Computed values

With r2SCAN, we obtain for MgAlCrO4 spinel (Imma, #74) a cell volume of 276.9 Å³, a number of atoms in the cell of 28 and a volume per atom of 9.890 Å³.